Computed values

La5GaSe8 in I-4 | HSE06+SOC | undoped thermopower at 900 K with ∇T along a 253 μV K⁻¹ | thermoelectric power of the undoped crystal parallel to the c axis at 900 K -825 μV K⁻¹
Sc12Fe6Bi in Im-3 | DFT (r2SCAN) | zz component of the Bi electric-field-gradient tensor in its principal axis system 0.00 ×10²¹ V/m²
MgB2(10-11) [P6/mmm]/AuSn(0001) [P6_3/mmc] | r2SCAN+rVV10 | minimum distance across the interface d_min 2.17 Å
ilmenite NiTiO3 in R-3, -0.5% axial strain in the [0001] direction | hybrid DFT (HSE06) (remark: not the ground state) | lowest zone-center optical phonon frequency (negative if imaginary) 192.4 cm^-1
NaCuPO4 in P2_1/c | DFT (r2SCAN) | energy separation to the next valence band of the same spin 0.58 eV
NdCoGe3 in I4mm | DFT (r2SCAN) (remark: metallic, and in good metals electrons carry most of the heat) | B/G ratio 1.85 | longitudinal sound velocity vL 4.87 km s⁻¹ | transverse elastic wave velocity vt 2.73 km s⁻¹ | Debye-averaged speed of sound 3.04 km s⁻¹ | T_Debye 344 K | lower limit of lattice thermal conductivity 0.83 W/(m·K)
Cu4Sn2S5 in R-3m | DFT (r2SCAN) | centre of gravity of the occupied S 3p states with respect to the Fermi energy -3.91 eV
Sr2Ir2Ga3 in C2/m | DFT (r2SCAN) | L* (CIELAB colour) 73 | color coordinate a* 2 | b* value 8 | C*ab 9
SrAl2As2O7 in R32 | DFT (r2SCAN) | mn* parallel to the (001) plane 0.94 m_e | electron effective mass along c 17 m_e
SrCd2F6 in P-31m | vdW-DF3-opt2 | lowest zone-center optical phonon frequency (negative if imaginary) 50.40 cm^-1
ordered Cd0.2Zn0.8Te0.8S0.2 in Imm2 | r2SCAN+rVV10 | maximum phonon wavenumber 319 cm^-1 | highest LO phonon frequency at Γ 319 cm^-1 | average phonon frequency 138 cm^-1 | Debye temperature ΘD based on the mean phonon frequency ⟨ω⟩ 265 K | width of the widest forbidden frequency range between phonon bands 42 cm^-1 | ZPE 25.7 meV/atom
TaW2CN2 in Amm2 | DFT-PBEsol | E_f -0.55 eV atom⁻¹
Sr5Cr2N7 in P-1 | r2SCAN shifted to the HSE06 gap | theoretical absorption onset energy minus bandgap 0.15 eV | threshold energy for direct absorption of 10 per micrometer 3.26 eV | α at 589 nm (direct transitions only) 0.00 per μm | η_max of an ideal 0.5 μm thick solar cell (direct transitions only) 13.3 %
LaAgCdSb2 in P3m1, +3% shear deformation between [11-20] and [1-100] | hybrid DFT (HSE06) | lowest zone-center optical phonon frequency (negative if imaginary) 45.05 cm^-1
ordered CoGa0.5Al0.5 in P4/mmm | DFT (r2SCAN) | imaginary part of the dielectric function at 633 nm 16
Tl2Zr(PO4)2 in P-3 | DFT (r2SCAN) | distance to the convex hull 16 meV/atom | E_coh 5.49 eV atom⁻¹ | ρ 5.19 g/cm³ | formation enthalpy with spin-orbit coupling -2.438 eV atom⁻¹
Ta2Cr2AlC3 in P63/mmc, +1% biaxial strain in the (0001) plane | DFT (r2SCAN) | total magnetic moment per atom 0.38 Bohr magnetons per atom
RbScTe2 in R-3m | DFT (r2SCAN) | bulk modulus K 33 GPa
RbMgAsCl6 in P312 | hybrid DFT (HSE06) | volume per atom 30.4 Å^3/atom
Ti2MoCr in Fm-3m | DFT-PBEsol (remark: not the ground state) | lowest zone-center optical phonon frequency (negative if imaginary) 145.4 cm^-1
Mn2SiSe4 olivine | r2SCAN+rVV10 | largest site-resolved magnetic moment 4.39 μB | magnetisation μ0M 0.00 T | energy advantage of parallel spin alignment over the best alternative arrangement -63.1 meV per magnetic atom
Ba3Cu3Sc3InO12 in I222 | r2SCAN+U | distance to the convex hull 0.0 meV/atom | ρ 5.75 g/cm³
CsAgBr2 in Cmcm | DFT (r2SCAN) | bandgap (r2SCAN, SOC not included) 2.59 eV
Y2Mg3Ru2 in C2/m | DFT (r2SCAN) | nearest-neighbour Ru–Ru distance 2.39 Å | Mg–Ru nearest-neighbor distance 2.71 Å | Y–Ru nearest-neighbor distance 2.96 Å